LiSiZr (No. 187) by PET-OMAD-S (machine-learned potential) -> unit cell volume 47.14 Å³, number of formula units Z 1